Compound & Space group & Method & Result \\
\hline
La$_4$Cu$_8$Ge$_2$SbP$_5$ & Fmm2, orthorhombic & MACE-MPA-0 (machine-learned potential) & cell volume 1429 Å³; number of formula units Z 4 \\
Cs$_2$TeBr$_3$Cl$_3$ & Cm, monoclinic & r²SCAN & cell volume 637.5 Å³; number of atoms in the cell 18; volume per atom 35.42 Å³ \\
Ba$_4$PBiO & I4mm, tetragonal & r2SCAN+rVV10 & cell volume 483.9 Å³; number of formula units Z 2; volume per atom 34.56 Å³ \\
cerium zirconium silicide (CeZrSi$_2$) & P2$_1$/m, monoclinic & r²SCAN & cell volume (8 atoms) 164.2 Å³ \\
platinum cadmium silicide (PtCdSi) & F$\bar{4}$3m, cubic & SevenNet-l3i5 (machine-learned potential) & cell volume (Z = 4) 233.5 Å³ \\
strontium lead zirconium oxide (SrPbZr$_2$O$_6$) & Pmm2, orthorhombic & SevenNet-0 (machine-learned potential) & cell volume 150.3 Å³; number of formula units Z 1 \\
Ba-Ag-Zn compound Ba$_2$AgZn$_5$ & Cmcm, orthorhombic & r²SCAN & cell volume (Z = 4) 767.7 Å³; volume per atom 23.99 Å³ \\
InAs & P4/nmm & rev-vdW-DF2 & cell volume (Z = 2) 99.19 Å³ \\